First-principles data

Compound, Space group, Case, Theory, Remark, Result
TaNiS5 (tantalum nickel sulfide), "Cmcm, #63", at T = 600 K, r²SCAN+rVV10, "metallic, and in good metals electrons carry most of the heat; the lattice part leaves out scattering by electrons, so may be too high", κ_lat 5.9 W m-1 K-1; phonon thermal conductivity of the isotopically pure crystal 5.9 W m-1 K-1; κL at 100 nm grain size 4.3 W m-1 K-1; phononic thermal diffusivity 2.7 mm²/s; CV/V 2.17 MJ/(m³ K); specific-heat-weighted anharmonic phonon linewidth in percent of frequency 2.2
Mg2Si2As3P, "C2, #5", at T = 600 K, DFT (r2SCAN), -, lattice thermal conductivity along the a axis 8.1 W m-1 K-1; LTC along the b-axis 7.6 W m-1 K-1; phonon thermal conductivity parallel to c 7.9 W m-1 K-1
RuPS, P21/c, at 300 K, DFT (r2SCAN), -, κ_lat 39 W m-1 K-1; phonon thermal conductivity of the isotopically pure crystal 42 W m-1 K-1; κL at 100 nm grain size 19 W m-1 K-1; phononic thermal diffusivity 17 mm²/s; CV/V 2.28 MJ/(m³ K); specific-heat-weighted anharmonic phonon linewidth in percent of frequency 0.24
Nd2HgO4 (neodymium mercury oxide), "C2/m, #12", at T = 600 K, DFT (r2SCAN), -, lattice thermal conductivity along the a axis 3.3 W m-1 K-1; LTC along the b-axis 2.9 W m-1 K-1; phonon thermal conductivity parallel to c 3.2 W m-1 K-1
Al5P3Se3, "Pmm2, #25", at T = 600 K, DFT (r2SCAN), -, κ_lat 6.9 W m-1 K-1; phonon thermal conductivity of the isotopically pure crystal 7.1 W m-1 K-1; κL at 100 nm grain size 4.7 W m-1 K-1; phononic thermal diffusivity 3.9 mm²/s; CV/V 1.76 MJ/(m³ K); specific-heat-weighted anharmonic phonon linewidth in percent of frequency 1.2
KNbS2 (potassium niobium sulfide), "P63/mmc, #194", at T = 600 K, DFT (r2SCAN), -, lattice thermal conductivity along the a axis 7.0 W m-1 K-1; LTC along the b-axis 7.0 W m-1 K-1; phonon thermal conductivity parallel to c 2.8 W m-1 K-1
dysprosium aluminate, "Pnma, #62", at T = 600 K, DFT (r2SCAN), -, κ_lat 5.4 W m-1 K-1; phonon thermal conductivity of the isotopically pure crystal 5.4 W m-1 K-1; κL at 100 nm grain size 4.1 W m-1 K-1; phononic thermal diffusivity 1.4 mm²/s; CV/V 3.74 MJ/(m³ K); specific-heat-weighted anharmonic phonon linewidth in percent of frequency 3.4
CdI2-type nickel dioxide, -, at T = 600 K, r²SCAN+U+rVV10, -, lattice thermal conductivity along the a axis 180 W m-1 K-1; LTC along the b-axis 180 W m-1 K-1; phonon thermal conductivity parallel to c 2.7 W m-1 K-1
CoSO4F, "P-1, #2", at T = 600 K, r²SCAN+U, -, lattice thermal conductivity along the a axis 1.6 W m-1 K-1; LTC along the b-axis 1.7 W m-1 K-1; phonon thermal conductivity parallel to c 2.0 W m-1 K-1
BaNdCuO5B, "P4bm, #100", at T = 600 K, DFT (r2SCAN), -, lattice thermal conductivity along the a axis 2.1 W m-1 K-1; LTC along the b-axis 2.1 W m-1 K-1; phonon thermal conductivity parallel to c 1.0 W m-1 K-1
Mg30NiFeO32 (magnesium nickel iron oxide), "P4/mmm, #123", at T = 300 K, r²SCAN+U, -, lattice thermal conductivity along the a axis 29 W m-1 K-1; LTC along the b-axis 29 W m-1 K-1; phonon thermal conductivity parallel to c 32 W m-1 K-1
NiFeSe4 (nickel iron selenide), "P21/c, #14", at T = 600 K, DFT (r2SCAN), -, lattice thermal conductivity along the a axis 5.1 W m-1 K-1; LTC along the b-axis 5.4 W m-1 K-1; phonon thermal conductivity parallel to c 5.5 W m-1 K-1
Na3VO4·3H2O, "R3, #146", at T = 300 K, DFT (r2SCAN), -, κ_lat 1.7 W m-1 K-1; phonon thermal conductivity of the isotopically pure crystal 1.7 W m-1 K-1; κL at 100 nm grain size 1.6 W m-1 K-1; phononic thermal diffusivity 0.64 mm²/s; CV/V 2.63 MJ/(m³ K); specific-heat-weighted anharmonic phonon linewidth in percent of frequency 4.7
BaSrS2 (barium strontium sulfide), "R-3m, #166", at T = 300 K, r²SCAN+rVV10, -, lattice thermal conductivity along the a axis 6.0 W m-1 K-1; LTC along the b-axis 6.0 W m-1 K-1; phonon thermal conductivity parallel to c 6.2 W m-1 K-1
BaSnV2O8, P-3, at 300 K, DFT (r2SCAN), -, κ_lat 1.2 W m-1 K-1; phonon thermal conductivity of the isotopically pure crystal 1.2 W m-1 K-1; κL at 100 nm grain size 1.2 W m-1 K-1; phononic thermal diffusivity 0.62 mm²/s; CV/V 1.98 MJ/(m³ K)
aluminium arsenate, "Cmmm, #65", at T = 300 K, DFT (r2SCAN), -, lattice thermal conductivity along the a axis 54 W m-1 K-1; LTC along the b-axis 27 W m-1 K-1; phonon thermal conductivity parallel to c 68 W m-1 K-1